{"formula": "monoclinic Nb2O5(001)/cubic antiperovskite Ca3PN(110) interface", "xc": "r2SCAN+rVV10", "ideal work of separation (W_sep) [J/m²]": 1.22, "d_min (film–substrate) [Å]": 2.28}
{"formula": "fcc Co(100)/tetragonal Zr3GeO8(001) interface", "xc": "r2SCAN+rVV10", "remark": "this method failed a lab check: work of separation", "ideal work of separation (W_sep) [J/m²]": 1.58}
{"formula": "orthorhombic Nb3B4(001)/hexagonal Y5Ge3(10-10) interface", "xc": "r2SCAN+rVV10", "ideal work of separation (W_sep) [J/m²]": 3.21, "d_min (film–substrate) [Å]": 2.36, "interfacial contact potential [eV]": 0.864}
{"formula": "monoclinic Al2O3(100)/cubic CdTe(100) interface", "xc": "r2SCAN+rVV10", "ideal work of separation (W_sep) [J/m²]": 0.311, "d_min (film–substrate) [Å]": 2.56, "interface dipole barrier [eV]": -0.875}
{"formula": "cubic BeS(110)/chalcopyrite CuAlTe2(110) interface", "xc": "r2SCAN+rVV10", "ideal work of separation (W_sep) [J/m²]": 0.145, "d_min (film–substrate) [Å]": 2.42, "interface dipole barrier [eV]": -0.00303}
{"formula": "rock-salt NdS(100)/tetragonal TiAl3(001) interface", "xc": "r2SCAN+rVV10", "ideal work of separation (W_sep) [J/m²]": 1.47, "d_min (film–substrate) [Å]": 2.54, "interfacial contact potential [eV]": -1.95}
{"formula": "F-43m GaP(110) on C2/m MgV2O6(001)", "xc": "r2SCAN+rVV10", "ideal work of separation (W_sep) [J/m²]": 0.586, "d_min (film–substrate) [Å]": 1.95, "interface dipole barrier [eV]": 0.122}
{"formula": "α-Pt2Si(112)/rhombohedral MoS2(0001) interface", "xc": "r2SCAN+rVV10", "remark": "this method failed a lab check: work of separation", "ideal work of separation (W_sep) [J/m²]": 0.65}
{"formula": "orthorhombic BiInO3(010)/tetragonal AlInAs2(100) [zincblende (110)] interface", "xc": "r2SCAN+rVV10", "ideal work of separation (W_sep) [J/m²]": 1.84, "d_min (film–substrate) [Å]": 1.77, "interface dipole barrier [eV]": -1.35}
{"formula": "hexagonal MoS2(0001)/zinc-blende ZnTe(111)B interface", "xc": "r2SCAN+rVV10", "ideal work of separation (W_sep) [J/m²]": 0.153, "d_min (film–substrate) [Å]": 2.43, "interface dipole barrier [eV]": -0.898}
{"formula": "triclinic HfZrO4(101) [baddeleyite (-101)]/trigonal SrZn2P2(10-11) interface", "xc": "r2SCAN+rVV10", "ideal work of separation (W_sep) [J/m²]": 1.01, "d_min (film–substrate) [Å]": 1.97, "interface dipole barrier [eV]": 0.113}
{"formula": "rhombohedral KPrTe2(10-14)/rhombohedral Ga2O3(10-11) interface", "xc": "r2SCAN+rVV10", "ideal work of separation (W_sep) [J/m²]": 0.985, "d_min (film–substrate) [Å]": 2.16, "interface dipole barrier [eV]": -1.05}
{"formula": "P-4m2 Si3Ge(110) [diamond structure (100)] on Pnma CaZrO3(010), fit 2", "xc": "r2SCAN+rVV10", "ideal work of separation (W_sep) [J/m²]": 1.70, "d_min (film–substrate) [Å]": 1.66, "interface dipole barrier [eV]": 1.63}
{"formula": "cubic SrN2O6(111)/InSe(0001) (P-6m2) interface", "xc": "r2SCAN+rVV10", "ideal work of separation (W_sep) [J/m²]": 0.17, "d_min (film–substrate) [Å]": 3.21, "interface dipole barrier [eV]": -0.01}
{"formula": "orthorhombic FeP2(010)/monoclinic V2O5(001) interface", "xc": "r2SCAN+rVV10", "ideal work of separation (W_sep) [J/m²]": 1.02, "d_min (film–substrate) [Å]": 1.55, "interface dipole barrier [eV]": -2.10}
{"formula": "Ag(001)/rock salt-type KBr(110) interface", "xc": "r2SCAN+rVV10", "remark": "this method failed a lab check: a work of adhesion's change between two substrates", "separation work [J/m²]": 0.43, "min(W_sep, 2γ_metal) [J/m²]": 0.43, "contact angle [°]": 132}
{"formula": "orthorhombic Mg2SiO4(101)/cubic GaAs(100) interface", "xc": "r2SCAN+rVV10", "ideal work of separation (W_sep) [J/m²]": 1.41, "d_min (film–substrate) [Å]": 1.85, "interface dipole barrier [eV]": -1.89}
{"formula": "P4/mmm MnIr(110) on Fm-3m Ca(110)", "xc": "r2SCAN+rVV10", "ideal work of separation (W_sep) [J/m²]": 2.59, "d_min (film–substrate) [Å]": 2.91, "interfacial contact potential [eV]": 1.91}
{"formula": "hexagonal Hf3Al3C5(0001)/ZrSi2-type HfGe2(010) interface", "xc": "r2SCAN+rVV10", "ideal work of separation (W_sep) [J/m²]": 2.80, "d_min (film–substrate) [Å]": 2.50, "interfacial contact potential [eV]": -1.85}
{"formula": "Zn(0001)/calcite-type CaCO3(10−14) interface", "xc": "r2SCAN+rVV10", "remark": "this method failed its lab check", "separation work [J/m²]": 0.44, "min(W_sep, 2γ_metal) [J/m²]": 0.44, "contact angle [°]": 103}
{"formula": "zinc-blende BeTe(110)/tetragonal MgAs4(100) interface", "xc": "r2SCAN+rVV10", "ideal work of separation (W_sep) [J/m²]": 0.57, "d_min (film–substrate) [Å]": 2.19, "interface dipole barrier [eV]": 0.13}
{"formula": "Re(0001)/rock salt-type HfC(001) interface", "xc": "r2SCAN+rVV10", "separation work [J/m²]": 3.67, "min(W_sep, 2γ_metal) [J/m²]": 3.67, "contact angle [°]": 82, "interface spacing [Å]": 2.28}
{"formula": "orthorhombic GeS(100)/rhombohedral RbHoO2(0001) interface", "xc": "r2SCAN+rVV10", "ideal work of separation (W_sep) [J/m²]": 0.297, "d_min (film–substrate) [Å]": 3.58, "interface dipole barrier [eV]": 2.33}
{"formula": "tetragonal Nb3Si2(110)/trigonal La2O3(0001) interface", "xc": "r2SCAN+rVV10", "remark": "this method failed a lab check: work of separation", "ideal work of separation (W_sep) [J/m²]": 2.01}
{"formula": "β′-TaRu(111)/tetragonal BaTe2(101) interface", "xc": "r2SCAN+rVV10", "remark": "this method failed a lab check: work of separation", "ideal work of separation (W_sep) [J/m²]": 2.56}
{"formula": "cubic Si(110)/HfO2(010) (Pbca) interface", "xc": "r2SCAN+rVV10", "ideal work of separation (W_sep) [J/m²]": 2.03, "d_min (film–substrate) [Å]": 1.70, "interface dipole barrier [eV]": 1.16}
{"formula": "cubic KZnF3(100)/tetragonal AgIn5Se8(001) interface", "xc": "r2SCAN+rVV10", "ideal work of separation (W_sep) [J/m²]": 0.52, "d_min (film–substrate) [Å]": 2.36, "interface dipole barrier [eV]": 0.77}
{"formula": "cubic KMgF3(100)/orthorhombic BaCO3(101) interface", "xc": "r2SCAN+rVV10", "ideal work of separation (W_sep) [J/m²]": 0.605, "d_min (film–substrate) [Å]": 2.10, "interface dipole barrier [eV]": 0.804}
{"formula": "tetragonal HfSiS(001)/wurtz-stannite Cu2ZnSiS4(010) interface", "xc": "r2SCAN+rVV10", "remark": "this method failed a lab check: work of separation", "ideal work of separation (W_sep) [J/m²]": 0.36}
{"formula": "cubic InP(110)/rhombohedral TlBiS2(10-14) interface, coincidence cell 2", "xc": "r2SCAN+rVV10", "ideal work of separation (W_sep) [J/m²]": 0.741, "d_min (film–substrate) [Å]": 2.57, "interface dipole barrier [eV]": 0.733}
{"formula": "I41/amd WB(001) on C2/m MnPS3(001)", "xc": "r2SCAN+rVV10", "remark": "this method failed a lab check: work of separation", "ideal work of separation (W_sep) [J/m²]": 1.24}
{"formula": "monoclinic LaNbO4(010)/tetragonal BaMoO4(112) interface", "xc": "r2SCAN+rVV10", "ideal work of separation (W_sep) [J/m²]": 0.933, "d_min (film–substrate) [Å]": 2.53, "interface dipole barrier [eV]": 0.201}